Simulation summary

La2FeAlO6 in P21/c; r2SCAN+U; magnetic moment per formula unit: 0.00 μB